Calculated properties

C<sub>14</sub>H<sub>11</sub>F<sub>6</sub>N<sub>2</sub>OP (P-1) by r2SCAN+rVV10 => V/N 10 A^3/atom
Ba4TiO6 (R-3c) by r²SCAN => formation energy from the elements -3.0 eV per atom
η6-Cu<sub>5</sub>Sn<sub>4</sub> (C2) by MS2 => calculated density 8.37 g/cm3, N(E<sub>F</sub>) 0.33 per eV per atom
Ca<sub>4</sub>ZnO<sub>5</sub> (calcium zinc oxide) (I4), n-type carriers by r2SCAN+SOC => (S²σ/τ)_max at T = 300 K 2.7 ×10¹⁰ W/(m K² s), (S²σ/τ)_max at T = 600 K 7.3 ×10¹⁰ W/(m K² s), (S²σ/τ)_max at T = 900 K 13 ×10¹⁰ W/(m K² s)
Ca<sub>3</sub>BN<sub>3</sub> (P4/mmm), boron vacancy by r2SCAN with HSE06 band edges => N<sub>unpaired</sub> (q = 0) 1, N<sub>unpaired</sub> (q = -1) 0.00, N<sub>unpaired</sub> (q = -2) 1, N<sub>unpaired</sub> (q = -3) 0.00
ReSbO2F8 (P21/c) by r²SCAN => E<sub>g</sub> (r2SCAN, no SOC) 4.40 eV
melt-quenched amorphous Si<sub>0.88</sub>B<sub>0.06</sub>Ca<sub>0.06</sub>O<sub>x</sub>N<sub>y</sub> (N/(N+O) = 0.68) by r2SCAN+rVV10 (remark: a learned potential made the glass) => c<sub>v</sub> (harmonic, 100 K) 0.190 J/g·K, c<sub>v</sub> (harmonic, 150 K) 0.342 J/g·K, c<sub>v</sub> (harmonic, 200 K) 0.480 J/g·K, c<sub>v</sub> (harmonic, 250 K) 0.601 J/g·K, c<sub>v</sub> (harmonic, 300 K) 0.703 J/g·K, c<sub>v</sub> (harmonic, 400 K) 0.858 J/g·K
RhPtAgSn intermetallic (F-43m) by r²SCAN => ε′(633 nm) -3.4, imaginary relative permittivity (2nk) at 633 nm 14
Y3MnAu5 (R-3) by r2SCAN+SOC => Mn orbital moment for magnetization along the c axis -0.010 μB, orbital moment of Mn for a-axis magnetisation -0.015 μB
Ba2TaO4 (I4/mmm), (103) surface, ending in O over Ba by r²SCAN => electron work function 2.8 eV
zinc-blende BP (F-43m), electrons by HSE06+SOC => thermoelectric power at 600 K and a carrier density of 1e+18 cm⁻³ -617 μV K⁻¹, thermoelectric power at 600 K and a carrier density of 1e+19 cm⁻³ -419 μV K⁻¹, thermoelectric power at 600 K and a carrier density of 1e+20 cm⁻³ -227 μV K⁻¹, thermoelectric power at 600 K and a carrier density of 1e+21 cm⁻³ -77 μV K⁻¹
Sc<sub>4</sub>GeTe<sub>3</sub> (I4/mmm) by HSE => calculated SOC-corrected band gap 0.00 eV
Sr<sub>6</sub>ZrO<sub>8</sub> (strontium zirconium oxide) (Fm-3m), niobium atom occupying a zirconium lattice site by r2SCAN with HSE06 band edges (remark: further charges may be stable) => N<sub>unpaired</sub> (q = +1) 0.00, N<sub>unpaired</sub> (q = 0) 1, N<sub>unpaired</sub> (q = -1) 2
La<sub>15</sub>TcO<sub>16</sub>Se<sub>4</sub>S<sub>8</sub> (Pm) by r²SCAN => shear modulus 32 GPa, modulus of elasticity 86 GPa
Ca<sub>2</sub>PdAl<sub>3</sub> intermetallic (R-3m) by r²SCAN => abs(C<sub>Q</sub>) for Pd 2.61 MHz, highest NQR transition frequency for Pd 0.783 MHz, electric field gradient (EFG) V<sub>zz</sub> at aluminum nuclei 0.83 ×10²¹ V/m², quadrupole asymmetry parameter for aluminum 0.99, abs(C<sub>Q</sub>) for Al 2.96 MHz, highest NQR transition frequency for Al 0.784 MHz
Y3Ga5O12 (Ia-3d), Mg on Y's site by r2SCAN with HSE06 band edges (remark: further charges may be stable) => PL FWHM (300 K, electron capture, initial charge 0) 0.68 eV
BaSrGa2Al2 (P4mm) by GGA-PBEsol => wavenumber of the lowest-lying optical phonon at the Brillouin zone centre (negative if imaginary) 75.14 1/cm, phonon-limited basal-plane resistivity at 300 K 27.52 uOhm cm, phonon-limited resistivity along the c axis at 300 K 147.6 uOhm cm, electron-phonon coupling constant λ 0.218, electron mean free path (EMFP) at 300 K 12.42 nm
Lu(SeO3)Cl (Pnma), at 600 K by r²SCAN => median v<sub>g</sub> of heat-carrying phonons along the direction of lowest κ 1.5 km/s, median heat-carrier lifetime in the least thermally conductive direction 4.2 ps
monoclinic AlNbO<sub>4</sub> (C2/m), aluminum on the niobium site by r2SCAN with HSE06 band edges => photoluminescence linewidth at 300 K for recombination of a valence-band hole with the defect in charge state -2 0.67 eV
Zr<sub>2</sub>CoP (zirconium cobalt phosphide) (P2<sub>1</sub>/m) by r²SCAN => volume scaling exponent of the magnetic moment 6.76, K 148 GPa
cubic Ce<sub>2</sub>O<sub>3</sub> by r2SCAN+U and HSE06 => high-frequency dielectric constant ε<sub>∞</sub> 3.88, ionic contribution to the dielectric constant 12.9, n 1.97, n<sub>max</sub> − n<sub>min</sub> 0.000, below-bandgap Fresnel reflectance 0.107, electronic polarizability α<sub>e</sub> 10.3 Å³ per formula unit [experiment: Ce2O3 (P-3m1): refractive index = 1.95]
hexagonal MoTe<sub>2</sub>(0001) covered by trigonal TiS<sub>2</sub>(0001) by r2SCAN+rVV10 with HSE06 band edges => ΔE<sub>v</sub> (TiS<sub>2</sub> relative to MoTe<sub>2</sub>) -0.250 eV, ΔE<sub>c</sub> (TiS<sub>2</sub> relative to MoTe<sub>2</sub>) -0.845 eV
KCu<sub>3</sub>O<sub>2</sub> (potassium copper oxide) (P-3m1) by HSE => formation energy from the elements -0.8 eV per atom
CuHg2AlSe4 (I-4) by GGA-PBEsol => elastic stiffness coefficient c<sub>44</sub> 28.61 GPa, Poisson's ratio (Voigt–Reuss–Hill average) 0.349, longitudinal sound speed in the polycrystalline material 3.604 km/s, polycrystalline shear wave velocity 1.734 km/s, Debye temperature from elastic constants 199.2 K